DFT results

Formula & Space group & Functional & Remark & Net magnetic moment [μB/formula unit] \\
\hline
V(AsO4)F & C2/m & r2SCAN+U+rVV10 & - & 0.00 \\
MnSnAs2O8 & No. 15 & PBE+U & another spin order may be lower & 3.0 \\
YUCl6 & R-3 & r2SCAN+U & - & 3.00 \\
Ba2CuO2I & No. 166 & r2SCAN+rVV10 & - & 0.00 \\
CaY2SbPo2 & No. 164 & r2SCAN+rVV10 & - & 0.00 \\
SrB2O4 & Pbcn & r2SCAN & - & 0.00 \\
KTi3Sb5 & No. 191 & r2SCAN+rVV10 & - & 0.00 \\
HfTa2TiO8 & No. 35 & r2SCAN & another spin order may be lower & 2.00 \\
Na2Cu2TeO6 & No. 12 & r2SCAN & - & 0.00 \\
MgAlReN4 & No. 91 & HSEsol & - & 0.00 \\
ZnIn4Sb5 & No. 82 & r2SCAN+rVV10 & - & 0.00 \\
ThRu2B2 & No. 70 & r2SCAN & - & 0.00 \\
LiNiGe3O8 & No. 7 & PBE+U & - & 0.00 \\
BaMnAsCl & No. 8 & HSE06 & - & 0.00 \\
CuMn2O5 & No. 15 & r2SCAN+U & - & 5.00 \\
NiPt2Zn & No. 123 & r2SCAN & - & 1.22 \\